DFT results

We ran r2SCAN on filled skutterudite LaFe4As12 (space group Im-3) and found that its total magnon bandwidth W_mag is 156 meV.